First-principles data

r2SCAN+U run on VSr2F6 [P21/c] finished: modulus of rigidity (G) = 21.1 GPa, Young's modulus E = 53.9 GPa, Poisson ratio (ν) = 0.28, density = 4.17 g/cc, B = 33.7 GPa, universal elastic anisotropy index = 1.7
r2SCAN+U run on MoO5P [Cc] finished: modulus of rigidity (G) = 45 GPa, Young's modulus E = 111 GPa